Crystal & Space group & Method & Result \\
\hline
monoclinic ScInCu$_{2}$O$_{4}$ & #10 & PBEsol & volume of the conventional unit cell 105.0 Å³; number of atoms in the cell 8; volume per atom 13.13 Å³ \\
tetragonal Ni$_{2}$Fe & #139 & r2SCAN & cell volume (6 atoms) 65.68 Å³ \\
α-Sn & Fd-3m & r2SCAN & unit-cell volume (8 atoms) 283.0 Å³ \\
triclinic PtPdSe$_{2}$S$_{2}$ & #2 & PBEsol & unit-cell volume (12 atoms) 248.0 Å³ \\
tetragonal Ir$_{2}$EuSiGe & #129 & PBE+U & cell volume 183.6 Å³; number of atoms in the cell 10; volume per atom 18.36 Å³ \\
tetragonal Ca$_{2}$Sb & #139 & r2SCAN+rVV10 & volume of the unit cell (12 atoms) 374.2 Å³ \\
tetragonal Ga$_{2}$Pd$_{5}$Mg & #139 & r2SCAN & conventional cell volume (16 atoms) 236.6 Å³ \\
Na2AgAsCl6 & R3 & r2SCAN+rVV10 & cell volume V (hexagonal axes) 710.7 Å³; number of formula units Z 3 \\
Zr3TiO6Te2 & Pm & r2SCAN & unit cell volume 202.5 Å³; number of formula units Z 1; volume per atom 16.88 Å³ \\
monoclinic ZrInAgTe$_{3}$ & #11 & PBEsol & conventional cell volume (Z = 2) 335.8 Å³ \\
orthorhombic ReNbSi & #46 & r2SCAN & cell volume (36 atoms) 538.9 Å³; volume per atom 14.97 Å³ \\
tetragonal TaHfSe & #129 & r2SCAN+D3(BJ) & unit cell volume (6 atoms) 118.3 Å³ \\
ZrNbRu2 & P4/mmm & PET-OMat-S (machine-learned potential) & unit cell volume (Z = 1) 66.98 Å³ \\
orthorhombic ErOHSe & #62 & r2SCAN+rVV10 & cell volume (Z = 4) 230.7 Å³ \\
RbKSnO3 & C2/c & r2SCAN & volume of the conventional unit cell (24 atoms) 447.8 Å³ \\
monoclinic Au$_{5}$CsS$_{4}$ & #10 & HSEsol & cell volume V (10 atoms) 266.2 Å³; volume per atom 26.62 Å³ \\
hexagonal W$_{2}$NbTaS$_{4}$Se$_{4}$ & #187 & PBE+D3(BJ) & unit cell volume 231.0 Å³; number of formula units Z 1; volume per atom 19.25 Å³ \\
NiN & F-43m & SOGGA & unit cell volume (Z = 4) 76.93 Å³ \\
Co5Pd & P4/mmm & PBEsol & unit cell volume (6 atoms) 66.93 Å³ \\
tetragonal Mo$_{4}$KO$_{3}$N$_{3}$ & #115 & PBE & conventional cell volume (11 atoms) 134.4 Å³; volume per atom 12.22 Å³ \\
Se & Pmma & r2SCAN+rVV10 & unit cell volume (4 atoms) 95.25 Å³ \\
HfGeSiO6 & P2 & PBEsol & cell volume 162.1 Å³; number of formula units Z 1; volume per atom 18.01 Å³ \\
monoclinic GaNbTaC & #6 & r2SCAN & unit cell volume 114.4 Å³; number of atoms in the cell 8; volume per atom 14.29 Å³ \\
Ti3NbAs5 & C2/m & r2SCAN+rVV10 & volume of the conventional unit cell (Z = 4) 639.4 Å³ \\